First-principles data

Within PBEsol+D3, MgO is found to have a unit cell volume (Z = 4) of 74.71 Å³.

IrRuGe in P-62m was studied in TM, where its unit cell volume equals 130.0 Å³, its number of atoms in the cell equals 9 and its volume per atom equals 14.44 Å³.

LaAl$_{2}$Si$_{2}$ in P-3m1, No. 164 was studied in r²SCAN-L, where its unit cell volume (5 atoms) equals 107.7 Å³.

Within DFT-PBEsol, wurtzite-stannite Cu2GeS4Zn is found to have a unit cell volume (16 atoms) of 290.0 Å³.

Mn2FeGeO6 in Pna21 was studied in r²SCAN+U, where its unit cell volume equals 434.0 Å³ and its number of formula units Z equals 4.

L21 Pd$_{2}$ZrIn was studied in B3LYP, where its unit cell volume (Z = 4) equals 296.6 Å³ and its volume per atom equals 18.54 Å³.

HfReP in P-62m, No. 189 was studied in DFT-PBEsol, where its unit cell volume (9 atoms) equals 134.8 Å³.

Within DFT-r2SCAN, delafossite CuInO2 in R-3m is found to have a unit cell volume (hexagonal axes) of 164.0 Å³ and a number of atoms in the cell of 12.

Rb2MnCl4 in I4/mmm was studied in MACE-MPA-0 (machine-learned potential), where its unit cell volume (14 atoms) equals 426.8 Å³ and its volume per atom equals 30.48 Å³.

Sn3Ge4Si3 in R3m was studied in DFT-PBEsol, where its unit cell volume (hexagonal axes) equals 759.0 Å³, its number of formula units Z equals 3 and its volume per atom equals 25.30 Å³.

Within rev-vdW-DF2, demicheleite-(Br) (BiSBr) is found to have a unit cell volume of 328.2 Å³ and a number of atoms in the cell of 12.

Within r²SCAN+rVV10, CsCuO$_{2}$ in Cmcm, No. 63 is found to have a unit cell volume of 341.6 Å³, a number of atoms in the cell of 16 and a volume per atom of 21.35 Å³.

Ga$_{3}$AsSb$_{2}$ in I-4m2, No. 119 was studied in DFT (LDA), where its unit cell volume equals 310.2 Å³ and its number of atoms in the cell equals 12.

Within DFT-r2SCAN, Ga$_{3}$P$_{2}$Sb in P3m1, No. 156 is found to have a unit cell volume of 137.7 Å³, a number of formula units Z of 1 and a volume per atom of 22.96 Å³.

Within DFT-r2SCAN, ThRhSn in P-62m, No. 189 is found to have a unit cell volume of 203.4 Å³, a number of atoms in the cell of 9 and a volume per atom of 22.60 Å³.

ordered Sn$_{0.5}$Ge$_{0.5}$Se in Pmc2$_{1}$, No. 26 was studied in rVV10, where its unit cell volume equals 216.0 Å³ and its number of atoms in the cell equals 8.

Within DFT-PBEsol, Co3PtSi8 in Pmmm is found to have a unit cell volume (12 atoms) of 159.1 Å³ and a volume per atom of 13.26 Å³.

Within r²SCAN+rVV10, I$_{2}$O$_{5}$ in P2$_{1}$/c, No. 14 is found to have a unit cell volume (Z = 4) of 418.6 Å³ and a volume per atom of 14.95 Å³.

Within PET-OMAD-S (machine-learned potential), ZrSSe in C2 is found to have a unit cell volume of 567.7 Å³, a number of formula units Z of 8 and a volume per atom of 23.66 Å³.

MoAl5 in P6322 was studied in TPSS, where its unit cell volume (12 atoms) equals 183.1 Å³.

CoMgF4 in Cmmm was studied in SevenNet-0 (machine-learned potential), where its unit cell volume (Z = 2) equals 141.2 Å³.

Within r²SCAN+rVV10, SrBe3O4 in P-62c is found to have a unit cell volume of 161.4 Å³ and a number of formula units Z of 2.

Within r²SCAN+U, Co2CrTi3(PO4)6 in R3 is found to have a unit cell volume (hexagonal axes) of 1305 Å³ and a number of formula units Z of 3.

Within r²SCAN+U+rVV10, C$_{10}$H$_{20}$MnO$_{12}$ in P-1, No. 2 is found to have a unit cell volume (Z = 1) of 363.3 Å³.

TcRu$_{3}$ in P6$_{3}$/mmc, No. 194 was studied in DFT-r2SCAN, where its unit cell volume equals 109.1 Å³ and its number of formula units Z equals 2.

Within DFT-r2SCAN, Li$_{6}$ReO$_{6}$ in P-1, No. 2 is found to have a unit cell volume of 121.4 Å³ and a number of atoms in the cell of 13.

Within DFT-PBEsol, NiAs-type AlP in P63/mmc is found to have a unit cell volume of 63.57 Å³ and a number of formula units Z of 2.

ordered Sn$_{1.5}$Si$_{1.5}$P$_{4}$ in Pm, No. 6 was studied in DFT (LDA), where its unit cell volume equals 317.4 Å³, its number of atoms in the cell equals 14 and its volume per atom equals 22.67 Å³.

Ta5Ge3 in P63/mcm was studied in PET-OMat-S (machine-learned potential), where its unit cell volume (16 atoms) equals 270.7 Å³ and its volume per atom equals 16.92 Å³.

Within DFT-r2SCAN, MgAl$_{2}$S$_{4}$ in I-4, No. 82 is found to have a unit cell volume of 308.5 Å³, a number of atoms in the cell of 14 and a volume per atom of 22.04 Å³.

Within DFT (LDA), LiCuNbO$_{4}$ in C2/c, No. 15 is found to have a unit cell volume of 303.5 Å³ and a number of atoms in the cell of 28.

Within DFT-r2SCAN, V-phase Sc$_{2}$AlSi$_{2}$ is found to have a unit cell volume of 173.3 Å³ and a number of atoms in the cell of 10.